Calculated properties

Sc3Cu2Ga (P-3m1), (0001) surface | r²SCAN (remark: on (0001), with the saddle 0.60 eV below the gas) | dissociative adsorption barrier of gas-phase H2O (r2SCAN) 0.00 eV